DFT results

DFT (r2SCAN) predicts that PbZr5C3Ge3 (P3m1) has a unit cell volume of 249.3 Å³, a number of atoms in the cell of 12 and a volume per atom of 20.78 Å³.
DFT-PBE gives Li2TaNbO6 (R-3) a cell volume V (hexagonal axes) of 325.7 Å³, a number of formula units Z of 3 and a volume per atom of 10.86 Å³.
r2SCAN+rVV10 gives Fr2KYbI6 (Fm-3m) a volume of the unit cell of 1941 Å³ and a number of formula units Z of 4.
rVV10 gives CFN (I4mm) (remark: doubtful: two programs disagree under rVV10) a unit cell volume of 95.00 Å³ and a number of atoms in the cell of 6.
r2SCAN+rVV10 predicts that P2O5 (Fdd2) has a unit cell volume (Z = 8) of 687.1 Å³.
DFT (r2SCAN) predicts that Pb2SbVO6 (Amm2) has a conventional cell volume of 352.4 Å³ and a number of formula units Z of 2.
DFT-PBEsol predicts that Cu3In4 (R-3m) has a unit-cell volume (hexagonal axes) of 383.1 Å³, a number of formula units Z of 3 and a volume per atom of 18.24 Å³.
rVV10 gives SiSbTe3 (R-3) a unit-cell volume (hexagonal axes, Z = 6) of 998.6 Å³.